{"compound": "Ti3Se5", "space_group": "P-1, #2", "method": "HSE06", "magnitude of the largest Ti magnetic moment within atomic spheres [μB]": 0.97}
{"compound": "CrOF", "space_group": "P21/c, #14", "method": "r2SCAN+U", "elastic constant C46 [GPa]": -2.0}
{"compound": "Li2SrYF8", "space_group": "I-4, #82", "method": "r2SCAN", "Fermi-level DOS projected onto Sr 4d orbitals (per eV per Sr atom)": 0.036, "Fermi-level DOS projected onto Y 4d orbitals (per eV per Y atom)": 0.020, "Fermi-level DOS projected onto F 2p orbitals (per eV per F atom)": 1.26}
{"compound": "LaZnPO", "space_group": "P4/nmm, #129", "system": "electrons", "method": "HSE06+SOC", "peak relaxation-time-normalized power factor at 900 K with S at least 100 μV K⁻¹ in absolute value [×10¹⁰ W/(m K² s)]": 16}
{"compound": "Rh on Ga2AsP(001)", "method": "r2SCAN with HSE06 band edges", "remark": "this method failed a lab check: a barrier's change between two contacts on one III–V crystal; this method failed a lab check: a barrier's change between two nitrides or other such compounds on Si or Ge", "electron barrier height [eV]": 1.17, "hole barrier height [eV]": 0.64}
{"compound": "SmMnSi", "space_group": "P4/nmm, #129", "method": "PBEsol", "cell volume per atom [Å³/atom]": 18}
{"compound": "Mg2GaVO6", "space_group": "R3, #146", "system": "T = 600 K", "method": "r2SCAN", "ω at 50% κph accumulation (100 nm grains) [1/cm]": 84, "ω at 90% κph accumulation (100 nm grains) [1/cm]": 360}
{"compound": "Sc2GaP", "space_group": "R-3m, #166", "method": "PBEsol", "lowest zone-center optical phonon frequency (negative if imaginary) [1/cm]": 140.5, "phonon-induced electrical resistivity parallel to the basal plane at room temperature [μΩ·cm]": 32.03, "ρph(300 K) along c [μΩ·cm]": 37.01, "electron-phonon coupling constant λ": 0.481, "mean free path of electrons at room temperature [nm]": 5.586}
{"compound": "C19H11Br2NO", "space_group": "P-1", "method": "r2SCAN+rVV10", "electron effective mass in a direction tilted 7 degrees from the c axis [m₀]": 2.1, "effective mass of electrons at an angle of 4° to the crystallographic a axis [m₀]": 3.1}
{"compound": "MgCo5Zn7", "space_group": "Imm2", "method": "r2SCAN+SOC", "anisotropy constant K [MJ/m³]": 1.21, "anisotropy energy E_ani [meV per magnetic atom]": 0.26, "anisotropy field [T]": 6.3, "magnetic hardness parameter √(K/(μ₀M_s²))": 2.57, "upper limit of the energy product [kJ/m³]": 46, "spin magnetization μ₀M [T]": 0.48}
{"compound": "Sc3Zr2N4", "space_group": "R-3m, #166", "method": "r2SCAN", "shear modulus [GPa]": 91, "E [GPa]": 232}
{"compound": "Ba3Bi2MnO9", "space_group": "P-3m1, #164", "method": "r2SCAN+U", "product of resistivity and electron mean free path along the least favourable axis [×10⁻¹⁶ Ω m²]": 97.4}
{"compound": "Y2Sc2Si2C", "space_group": "I4/mmm", "method": "r2SCAN", "solar absorptance αs (opaque) [%]": 53, "VLT (10 nm film) [%]": 26, "width of the hyperbolic region [eV]": 0.00, "average interband contribution to Im(ε) in the 800–2500 nm range": 19}
{"compound": "Pd5Au7", "space_group": "C2/m", "method": "r2SCAN", "mean Bader atomic volume of palladium [Å³]": 15.4, "mean Bader atomic volume of gold [Å³]": 17.2}
{"compound": "Sc2Mn4Al3C3", "space_group": "C2/c, #15", "method": "r2SCAN", "bulk modulus B [GPa]": 115}
{"compound": "Rb2Li14Pb3O14", "space_group": "Immm, #71", "system": "oxygen monovacancy (V_O), 8m position, fractional coordinates 0.29, 0, 0.25, growth conditions minimizing the defect's E_f", "method": "r2SCAN with HSE06 band edges", "remark": "further charges may be stable", "formation energy for EF in the middle of the band gap [eV]": 1.53}
{"compound": "Nb2Rh2In", "space_group": "I4/mmm", "method": "optPBE-vdW", "density of electronic states g(E) within roughly 0.4 eV on either side of the Fermi level [states/eV per atom]": 0.848}
{"compound": "Pd16BeBi7", "space_group": "P-1, #2", "method": "PBEsol", "cell volume per atom [Å³/atom]": 18}
{"compound": "Ba2Ga3Sn", "space_group": "Pmm2, #25", "method": "r2SCAN", "imaginary part of the interband dielectric function at 3 eV": 14, "imaginary part of the interband dielectric function at 5 eV": 8.2}
{"compound": "CaPdGaSn", "space_group": "R3m, #160", "method": "r2SCAN", "width of the hyperbolic region [eV]": 0.00, "average interband contribution to Im(ε) in the 800–2500 nm range": 22}
{"compound": "α-CuI2O6", "system": "sulfur-for-oxygen substitution (S_O) (site 3 of 6), 1/24 substitution", "method": "PBEsol", "total spin magnetic moment of the cell [μB]": 4, "largest atomic spin magnetic moment [μB]": 0.608}
{"compound": "Ag2W2O7", "space_group": "P-1, #2", "system": "interstitial hydrogen atom (H_i)", "method": "HSE06", "remark": "further charges may be stable", "(+/-) CTL above the VBM [eV]": 2.32, "(+/-) CTL below the CBM [eV]": 0.54}
{"compound": "Sr2MnTaO6", "space_group": "P21/c", "method": "r2SCAN+U", "energy above the convex hull [meV atom⁻¹]": 0.0, "ρ_calc [g/cm3]": 6.71, "formation energy with SOC [eV atom⁻¹]": -3.092}
{"compound": "SrZr6O2F22", "space_group": "P63mc, #186", "method": "r2SCAN", "mh (∥ ab) [m₀]": 34}
{"compound": "LaCoGa6", "space_group": "P4/mmm, #123", "method": "r2SCAN", "formation energy from the elements [eV atom⁻¹]": -0.4}
{"compound": "Sc3YGaN5", "space_group": "Imm2", "method": "r2SCAN", "hole conductivity effective mass (directional harmonic mean) [m₀]": 0.443}
{"compound": "GaAs", "method": "strained cells' levels (r2SCAN, without spin-orbit coupling)", "deformation potential Ξ of the conduction band [eV]": 9.1}
{"compound": "Ca2MgSe3", "space_group": "Immm", "method": "r2SCAN", "formation energy from the elements [eV atom⁻¹]": -2.0}
{"compound": "kappa-AlF3(310) surface", "system": "top layer AlF3, then 2 F, from the bulk band edges", "method": "HSE06", "VBM depth below vacuum [eV]": 11.8}
{"compound": "Cu2MnSnTeSe3", "space_group": "Cm, #8", "method": "PBEsol", "polycrystalline longitudinal sound velocity [km/s]": 3.841, "isotropic aggregate VS [km/s]": 1.806, "θD from elastic constants [K]": 209.6}
{"compound": "YSc5Sb6", "space_group": "C2/m, #12", "method": "r2SCAN+rVV10", "calculated Eg (with SOC) [eV]": 0.00}
{"compound": "CaPtZn2", "space_group": "R3m", "method": "r2SCAN", "formation energy from the elements [eV atom⁻¹]": -0.6}